{"formula": "tetragonal Ba2OTe", "sg": "P4/nmm, #129", "xc": "r2SCAN-L", "volume of the unit cell (Z = 2) [Å³]": 255.8}
{"formula": "rhombohedral AlMnO2", "sg": "R-3m, #166", "xc": "r²SCAN", "cell volume (hexagonal axes) [Å³]": 122.8, "number of formula units Z": 3}
{"formula": "cubic RaCl2", "sg": "Fm-3m, #225", "xc": "r2SCAN+rVV10", "conventional cell volume (Z = 4) [Å³]": 417.8}
{"formula": "V6Pd3Ni2Ag", "sg": "C2/m", "xc": "PBEsol", "volume of the unit cell [Å³]": 313.9, "number of formula units Z": 2}
{"formula": "hexagonal TiW2S6", "sg": "P-6m2, #187", "xc": "rVV10", "unit cell volume (Z = 1) [Å³]": 174.7}
{"formula": "monoclinic In2Cu2Sr", "sg": "C2/m, #12", "xc": "r²SCAN", "cell volume (10 atoms) [Å³]": 225.8}
{"formula": "Y2MoO5", "sg": "C2/m", "xc": "r²SCAN", "unit cell volume [Å³]": 423.4, "number of atoms in the cell": 32}
{"formula": "cubic CuReHf2", "sg": "Fm-3m, #225", "xc": "r²SCAN", "conventional cell volume (Z = 4) [Å³]": 274.4}